Computed values

| crystal | symmetry | method | remark | magnetic moment per formula unit [μB] |
|---|---|---|---|---|
| yttrium titanium nitride (YTiN) | #129 | r²SCAN | - | 0.00 |
| lanthanum zinc zirconium oxide (La2ZnZrO6) | #36 | r2SCAN+rVV10 | - | 0.00 |
| gallium germanide (Ga8Ge) | #69 | r²SCAN | - | 0.00 |
| Cu2ZnSiSe2S2 | #5 | HSE06 | - | 0.00 |
| Zr2Cr2CN3 | #44 | r²SCAN | another spin order may be lower | 2.59 |
| zirconium molybdenum oxide (ZrMo2O7) | #2 | r2SCAN+rVV10 | - | 0.00 |
| intermetallic LiDy2Pd5 | #139 | r²SCAN | 4f moments left out | 0.00 |
| copper iron oxide (Cu2FeO3) | #7 | PBE+U | - | 0.50 |
| potassium magnesium hydride (K6MgH8) | #225 | r²SCAN | - | 0.00 |
| zirconium chromium antimonide (Zr6CrSb2) | #189 | r²SCAN | - | 0.00 |
| gallium aluminum arsenide (Ga2AlAs3) | #119 | r2SCAN+rVV10 | - | 0.00 |
| LaCO | #12 | r²SCAN | - | 0.00 |